Simulation summary

Task: estimate the PBEsol result for cubic Na$_2$PdAgF$_6$ in Fm$\bar{3}$m.
Answer: unit cell volume 614.4 Å³ and number of atoms in the cell 40

Task: estimate the PBE+U result for cubic Mn$_3$Bi$_4$O$_6$F$_6$ in I$\bar{4}$3m.
Answer: volume of the unit cell 646.4 Å³ and number of formula units Z 2

Q: What does MACE-MPA-0 (machine-learned potential) give for hexagonal Sc$_3$CoCd in P6$_3$/mmc?
A: The unit cell volume (10 atoms) is 211.0 Å³.

Task: estimate the r²SCAN result for rhombohedral MnFe$_3$CoIr$_3$ in R$\bar{3}$m.
Answer: volume of the conventional unit cell (hexagonal axes) 319.7 Å³ and number of atoms in the cell 24

Q: What does PBE give for CsPrHgSe3 in Cmcm?
A: The conventional cell volume (Z = 4) is 832.1 Å³.

Task: estimate the PBEsol result for orthorhombic Ta$_4$CoNi in Cccm.
Answer: cell volume V (24 atoms) 363.0 Å³

Q: What does MACE-MPA-0 (machine-learned potential) give for Pt3Al in Pm-3m?
A: The conventional cell volume is 60.38 Å³ and the number of atoms in the cell is 4.

Task: estimate the PBEsol result for hexagonal Co$_5$Ni$_2$SiGe$_3$ in P$\bar{6}$m2.
Answer: unit cell volume 127.5 Å³ and number of formula units Z 1

Q: What does PET-MAD-S 1.6 (machine-learned potential) give for orthorhombic Na$_2$SnTe$_3$ in Cmc2$_1$?
A: The volume of the unit cell (24 atoms) is 937.2 Å³.

Task: estimate the r²SCAN result for Au2SnSb in R-3m.
Answer: volume of the conventional unit cell (hexagonal axes) 276.9 Å³ and number of formula units Z 3

Task: estimate the SevenNet-0 (machine-learned potential) result for MgZn2SeTe2 in Immm.
Answer: unit cell volume 279.9 Å³ and number of atoms in the cell 12

Q: What does r²SCAN give for rhombohedral ZnAl$_3$SiAs$_5$ in R3m?
A: The conventional cell volume (hexagonal axes, 30 atoms) is 676.2 Å³ and the volume per atom is 22.54 Å³.

Task: estimate the OFR2 result for hexagonal VPd$_3$ in P6$_3$/mmc.
Answer: volume of the conventional unit cell 113.3 Å³ and number of atoms in the cell 8

Task: estimate the r2SCAN+rVV10 result for monoclinic GeSeS$_3$ in Pc.
Answer: volume of the unit cell (80 atoms) 2052 Å³

Q: What does r²SCAN give for monoclinic CuBe$_2$AlSe$_4$ in Pc?
A: The unit-cell volume is 308.8 Å³ and the number of atoms in the cell is 16.

Task: estimate the r²SCAN result for zinc-blende cadmium selenide.
Answer: unit-cell volume 230.5 Å³, number of atoms in the cell 8 and volume per atom 28.81 Å³

Q: What does PET-OMat-S (machine-learned potential) give for MgRhCu2 in P4/mmm?
A: The cell volume V (Z = 1) is 54.47 Å³.

Q: What does PBE give for tetragonal BiTe$_2$ in P4/nmm?
A: The cell volume (6 atoms) is 192.3 Å³ and the volume per atom is 32.05 Å³.

Task: estimate the r²SCAN result for tetragonal V$_6$Ga$_2$C in I4/mmm.
Answer: cell volume V (Z = 2) 229.0 Å³

Task: estimate the r²SCAN result for MgAg2TiSe4 in I-4.
Answer: cell volume V (Z = 2) 417.1 Å³ and volume per atom 26.07 Å³

Q: What does r2SCAN+rVV10 give for hexagonal V$_3$SnC$_2$ in P6$_3$/mmc?
A: The unit cell volume (12 atoms) is 140.8 Å³.

Q: What does PBEsol give for tetragonal BaZnGaSn$_2$ in I$\bar{4}$m2?
A: The unit cell volume (10 atoms) is 260.6 Å³.

Q: What does r²SCAN give for Sr in C2/m?
A: The unit cell volume (6 atoms) is 341.7 Å³.

Q: What does MS2 give for tetragonal SnSi$_6$C in P$\bar{4}$2m?
A: The cell volume V is 148.2 Å³, the number of formula units Z is 1 and the volume per atom is 18.52 Å³.